We ran PBE on YTaS4 [C2/c, no. 15] and found that its volume of the conventional unit cell (24 atoms) is 523.7 Å³.
When Ti2TaC3 [P-3m1, no. 164] is calculated with MS0, the unit cell volume is 62.83 Å³ and the number of atoms in the cell is 6.
When cubic SrSnO3 is calculated with PET-OMat-S+D3(BJ) (machine-learned potential), the cell volume V (5 atoms) is 68.27 Å³ and the volume per atom is 13.65 Å³.
We ran r²SCAN on YInN2 [P4/mmm, no. 123] and found that its conventional cell volume is 55.14 Å³, its number of formula units Z is 1 and its volume per atom is 13.78 Å³.
When VInPF6 [P3, no. 143] is calculated with PBEsol (remark: doubtful: two programs disagree under PBEsol), the cell volume (Z = 1) is 186.1 Å³ and the volume per atom is 20.68 Å³.
When WTiC2 [P-6m2] is calculated with PBE, the unit cell volume is 42.49 Å³ and the number of atoms in the cell is 4.
We ran r²SCAN on Si3C2 [Pnna, no. 52] and found that its cell volume (Z = 4) is 249.4 Å³.
We ran r²SCAN on LuPtAu2 [Pmmn, no. 59] and found that its volume of the unit cell (Z = 2) is 145.9 Å³.
When AlB4N4P [R3m, no. 160] is calculated with HISS, the cell volume V (hexagonal axes) is 232.5 Å³, the number of atoms in the cell is 30 and the volume per atom is 7.749 Å³.
We ran r²SCAN on Pr2ThPt2 [R-3] and found that its unit-cell volume (hexagonal axes, Z = 9) is 1212 Å³.
When La2NdAlBr3 [P4/mmm, no. 123] is calculated with r2SCAN+rVV10, the unit-cell volume (Z = 1) is 226.5 Å³.
We ran SCAN on Ni3Ga2Al [P4/mmm] and found that its volume of the unit cell (Z = 1) is 70.09 Å³ and its volume per atom is 11.68 Å³.